{"formula": "ZnO", "case": "-1% biaxial strain in the (10-10) plane", "xc": "HSE06", "theoretical smallest direct gap [eV]": 2.515, "energy relative to the unstrained cell [meV/atom]": 1.484, "mean in-plane stress, positive in tension [GPa]": -1.985, "lab value": "unstrained ZnO (adamantine, P63mc): band gap 3.3 eV (300 K)"}
{"formula": "BeZnSi2P4", "sg": "I-4, No. 82", "xc": "r²SCAN + spin-orbit coupling", "undoped conductivity over relaxation time (900 K) [×10¹⁸ per Ω m s]": 0.0011}